CeClO [P4/nmm], at T = 300 K by r²SCAN+U -> frequency below which heat is carried (50%) 78 cm-1, frequency below which heat is carried (90%) 347 cm-1
Ca₂Hf₃S₈ [C2/m], at T = 300 K by r²SCAN -> frequency below which heat is carried (50%) 35 cm-1, frequency below which heat is carried (90%) 96 cm-1